| crystal | symmetry | theory | compression modulus [GPa] |
|---|---|---|---|
| YZr2As3 | Immm | r²SCAN | 110 |
| Mg2B2C | C2/m | PBEsol | 73 |